Crystal & Space group & Method & Result \\
\hline
SrMg₂(PO₄)₂ & P-3 & DFT (r2SCAN) & rms displacement along one axis (O, 0 K) 6.4 pm; rms displacement along one axis (O, 300 K) 12.0 pm; rms displacement along one axis (Mg, 0 K) 5.2 pm; rms displacement along one axis (Mg, 300 K) 9.5 pm; rms displacement along one axis (P, 0 K) 4.3 pm; rms displacement along one axis (P, 300 K) 8.7 pm \\
stannite Cu₂HgGeS₄ & - & DFT (r2SCAN) & rms displacement along one axis (S, 0 K) 5.0 pm; rms displacement along one axis (S, 300 K) 9.9 pm; rms displacement along one axis (Cu, 0 K) 5.4 pm; rms displacement along one axis (Cu, 300 K) 13.0 pm; rms displacement along one axis (Ge, 0 K) 4.1 pm; rms displacement along one axis (Ge, 300 K) 8.8 pm \\
CuPt₂S₄ & P2/m & DFT (r2SCAN) & rms displacement along one axis (S, 0 K) 4.5 pm; rms displacement along one axis (S, 300 K) 7.4 pm; rms displacement along one axis (Cu, 0 K) 5.0 pm; rms displacement along one axis (Cu, 300 K) 10.9 pm; rms displacement along one axis (Pt, 0 K) 2.8 pm; rms displacement along one axis (Pt, 300 K) 6.4 pm \\